| Formula | Space group | Functional | Result |
|---|---|---|---|
| Al2Ni3La | P6/mmm | r2SCAN | rigidity modulus 61.3 GPa; modulus of elasticity in tension 157 GPa; Poisson's ratio σ 0.28; density 6.53 g/cm3; inverse volume compressibility 120 GPa; A^U 0.07 |
| AlGa | C2/m | r2SCAN | rigidity modulus 12.3 GPa; modulus of elasticity in tension 34.8 GPa; Poisson's ratio σ 0.42; density 4.85 g/cm3; inverse volume compressibility 73.4 GPa; A^U 0.79 |
| LuB2C | Pbam | r2SCAN | rigidity modulus 160 GPa; modulus of elasticity in tension 378 GPa |
| Pd13S2 | P-1 | r2SCAN | rigidity modulus 23 GPa; modulus of elasticity in tension 65 GPa |
| Zn2CoTeO6 | C2/c | r²SCAN+U | rigidity modulus 54 GPa; modulus of elasticity in tension 146 GPa |
| CdBeTe2 | I-42d | r²SCAN+rVV10 | rigidity modulus 24.3 GPa; modulus of elasticity in tension 63.0 GPa; Poisson's ratio σ 0.29; density 5.63 g/cm3; inverse volume compressibility 50.7 GPa; A^U 0.59 |
| LaMgIrGe2 | I-4m2 | r2SCAN | rigidity modulus 60.0 GPa; modulus of elasticity in tension 152 GPa; Poisson's ratio σ 0.26; density 8.45 g/cm3; inverse volume compressibility 107 GPa; A^U 0.13 |
| AlCu4Mg | F-43m | r2SCAN | rigidity modulus 40.5 GPa; modulus of elasticity in tension 110 GPa; Poisson's ratio σ 0.35; density 6.34 g/cm3; inverse volume compressibility 124 GPa; A^U 0.48 |
| Re4Mo3W | Pm | r2SCAN | rigidity modulus 117 GPa; modulus of elasticity in tension 315 GPa |
| Co4Sb9As3 | R3 | r²SCAN+rVV10 | rigidity modulus 72 GPa; modulus of elasticity in tension 174 GPa |
| Sb3TeSe3 | I-43m | r²SCAN+rVV10 | rigidity modulus 11.5 GPa; modulus of elasticity in tension 30.8 GPa; Poisson's ratio σ 0.34; density 5.93 g/cm3; inverse volume compressibility 31.6 GPa; A^U 0.68 |
| Ba2FeUO6 | Fm-3m | r²SCAN+U | rigidity modulus 73.0 GPa; modulus of elasticity in tension 188 GPa; Poisson's ratio σ 0.29; density 7.50 g/cm3; inverse volume compressibility 146 GPa; A^U 0.00 |
| BeCdSi2P4 | I-4 | r2SCAN | rigidity modulus 55.7 GPa; modulus of elasticity in tension 139 GPa; Poisson's ratio σ 0.24; density 3.31 g/cm3; inverse volume compressibility 90.1 GPa; A^U 0.41 |